Computed values

Crystal & Space group & Method & Remark & Result \\
\hline
trigonal SrMn$_{2}$As$_{2}$ & P$\bar{3}$m1, No. 164 & PET-OMat-S (machine-learned potential) & not the ground state & unit cell volume 106.2 Å³; number of atoms in the cell 5 \\
tetragonal perovskite SrHfO$_{3}$ & - & PET-OMat-S (machine-learned potential) & - & volume of the unit cell (20 atoms) 277.9 Å³ \\